Computed values

## monoclinic MgGa$_{2}$S$_{4}$ [#15]
r2SCAN meta-GGA results
centre of the most intense infrared absorption band: 285 cm^-1
IR intensity of the most intense mode: 203 km/mol
summed IR intensity ΣI_IR: 2620 km/mol
largest ω$_{LO}$ among the polar modes: 444 cm^-1

## orthorhombic YSc$_{3}$In$_{2}$N$_{6}$ [#38]
rSCAN results
V/N: 12.4 Å3/atom

## monoclinic SmSnF$_{7}$ [#14]
r2SCAN meta-GGA results
electron Fröhlich coupling constant: 4.68
electron-polaron binding energy E$_{b}$: 231 meV
electron polaron effective mass: 2.7 m_e
mean longitudinal optical phonon energy: 46 meV

## monoclinic Ti$_{3}$Pt$_{2}$NiSi$_{3}$ [#9]
SevenNet-l3i5 (machine-learned potential) results
V/N: 16.1 Å3/atom

## tetragonal YFeGe [#129]
r2SCAN meta-GGA results
modulus of elasticity in shear: 59 GPa
elastic modulus: 146 GPa

## CaAgZnSi2 [I-4m2]
mBEEF results
ΔH$_{f}$: -0.28 eV/atom

## Cu₂MgSiTe₄ [I4̄2m, no. 121]
r2SCAN with independent particles and HSE06's gap results
polarization-dependent absorption edge shift: 0.01 eV
ion-clamped dielectric constant within the independent-particle approximation (IPA): 8.58
theoretical maximum solar cell efficiency for a film 500 nm thick: 26.4 %
absorption coefficient at 589 nm: 7.42 per μm

## La3Ni7Ru2 [R-3m]
r2SCAN meta-GGA results
remark: metallic, and in good metals electrons carry most of the heat
longitudinal sound velocity v$_{L}$: 4.54 km/s
transverse sound velocity: 2.18 km/s
average speed of sound: 2.46 km/s
Debye temp.: 293 K
κ$_{min}$: 0.80 W/m·K

## hexagonal CaAl$_{2}$O$_{4}$ [#173]
r2SCAN meta-GGA results
largest squared electromechanical coupling factor for thickness-shear vibration: 6.2 %
maximum effective transverse piezoelectric stress constant of a clamped thin film: 0.29 C/m2
highest piezoelectric harvester figure of merit: 1.0 GPa

## hexagonal ordered Ba$_{0.5}$Sr$_{0.5}$Pt$_{4}$B [#191]
r2SCAN meta-GGA results
Ba 5d contribution to N(E$_{F}$) in states per eV per Ba atom: 0.10
Sr 4d contribution to N(E$_{F}$) in states per eV per Sr atom: 0.066
Pt 5d contribution to N(E$_{F}$) in states per eV per Pt atom: 0.49
B 2p contribution to N(E$_{F}$) in states per eV per B atom: 0.17

## Cs4Y3UTe8 [R-3m]
r2SCAN+rVV10 results
atomisation energy per atom: 4.20 eV/atom
crystal density: 5.40 g/cc
formation energy with SOC: -1.552 eV/atom

## tetragonal Hf$_{2}$TaGa$_{2}$ [#127]
r2SCAN meta-GGA results
average Bader volume per Hf atom: 15.2 Å^3
average Bader volume per Ta atom: 21.4 Å^3
average Bader volume per Ga atom: 19.6 Å^3

## FeB-type HfSi, at 300 kelvin
r2SCAN meta-GGA results
remark: metallic, and in good metals electrons carry most of the heat; the lattice part leaves out scattering by electrons, so may be too high
κ$_{e}$ (Wiedemann–Franz, 300 K): 41 W/m·K
a-axis lattice thermal conductivity: 36 W/m·K
κ$_{ph}$ ∥ b: 46 W/m·K
lattice thermal conductivity along the c axis: 37 W/m·K

## rhombohedral KYS$_{2}$ [#166]
r2SCAN+rVV10 results
bulk modulus: 49 GPa

## Y4GaSe2S [P2/m]
r2SCAN meta-GGA results
d$_{NN}$(Y–Ga): 2.80 Å
d$_{NN}$(Y–S): 2.83 Å
d$_{NN}$(Y–Se): 2.92 Å

## Yb8Cl17 [C2/c]
r2SCAN meta-GGA results
total m$_{s}$ (with SOC): 0.45 μB per formula unit

## rhombohedral YAuSe$_{2}$ [#166]
LAK results
V/N: 31.4 Å3/atom

## MgAu (100)/Sr$_{3}$SnO (100)
r2SCAN+rVV10 results
ideal work of separation (W$_{sep}$): 1.92 J/m²
closest atomic contact across the interface: 2.69 Å
work function difference (MgAu minus Sr$_{3}$SnO): 1.85 eV

## monoclinic La$_{4}$Ni$_{2}$Zn$_{3}$ [#10]
r2SCAN meta-GGA results
elastic constant C$_{11}$: 68.2 GPa
elastic constant C$_{12}$: 36.4 GPa
elastic constant C$_{13}$: 33.2 GPa
elastic constant C$_{22}$: 78.6 GPa
elastic constant C$_{23}$: 44.1 GPa
elastic constant C$_{33}$: 88.2 GPa

## fluorite-type PtSn$_{2}$
r2SCAN meta-GGA results
ε′(633 nm): 4.4
ε″(633 nm): 30

## triclinic C$_{9}$H$_{11}$ClFNPd [#2]
r2SCAN+rVV10 shifted to the HSE06 gap results
refractive index for 589 nm light polarised at an angle of 40° to the a-axis: 1.63
principal refractive index at 589 nm (16° from b): 1.91
principal refractive index at 589 nm (axis inclined 34° to c): 1.99

## hexagonal antiperovskite Ba3SbN [P63/mmc], (10-11) surface, ending in half a plane of N over 2 Ba
r2SCAN+rVV10 results
outward displacement of the outermost N atoms relative to the slab centre: 0.12 Å

## Yb(IO3)3 [P21/c]
r2SCAN meta-GGA results
magnitude of m$_{s}$(Yb) with SOC: 0.87 μ_B

## monoclinic HfH$_{2}$Te$_{2}$ [#12]
r2SCAN+D3(BJ) results
bulk modulus: 12 GPa

## KMoSbO5 [P21/c]
r2SCAN meta-GGA results
K/μ: 1.73
longitudinal sound velocity v$_{L}$: 3.54 km/s
transverse sound velocity: 2.03 km/s
average speed of sound: 2.25 km/s
Debye temp.: 257 K
κ$_{min}$: 0.62 W/m·K

## orthorhombic WMn$_{2}$B$_{4}$ [#71], (112) slab
r2SCAN meta-GGA results
surface energy γ: 1.89 J/m²

## orthorhombic Li$_{4}$CaYb$_{2}$As$_{2}$P$_{2}$ [#71]
r2SCAN meta-GGA results
E$_{F}$-referenced center of mass of the occupied As 4p partial DOS: -2.53 eV
n(P 3p) per atom summed over filled states: 4.0
E$_{F}$-referenced center of mass of the occupied P 3p partial DOS: -3.35 eV

## triclinic TbCuW$_{2}$O$_{8}$ [#2]
r2SCAN meta-GGA results
ΔH$_{f}$: -2.47 eV/atom

## rhombohedral KCu$_{2}$InCl$_{6}$ [#148]
r2SCAN+rVV10 results
V$_{zz}$ at the K nucleus: -0.49 ×10²¹ V/m²
(V$_{xx}$ − V$_{yy}$)/V$_{zz}$ at the K site: 0.00
size of the K NMR quadrupolar coupling C$_{Q}$: 0.708 MHz
K NQR frequency ν$_{NQR}$ (highest line): 0.354 MHz
V$_{zz}$ at the Cu nucleus: 10.4 ×10²¹ V/m²
(V$_{xx}$ − V$_{yy}$)/V$_{zz}$ at the Cu site: 0.00

## monoclinic Ba$_{3}$Cu$_{4}$Zn$_{2}$ [#12]
r2SCAN meta-GGA results
unscreened Drude plasma energy: 3.07 eV
minimum Drude plasma frequency over polarization directions: 2.15 eV
lowest plasmon excitation energy: 8.40 eV
−ε$_{1}$/ε$_{2}$ at 633 nm: 0.65
percentage of solar radiation absorbed by an opaque slab: 37 %
visible light transmission (VLT) through a 10 nm film: 39 %

## Y2MgRu2 [P4/mbm]
r2SCAN meta-GGA results
abs. cross section per particle volume (small sphere in water, 400–700 nm): 12 μm²/μm³
abs. cross section per particle volume (small sphere in water, 700–1350 nm): 4.1 μm²/μm³

## ZnPS3 on phosphorene
r2SCAN+rVV10 results
interfacial binding energy (E$_{b}$): 15.91 meV/Å²
vdW gap width: 3.518 Å
potential step due to the interface dipole: -0.07 eV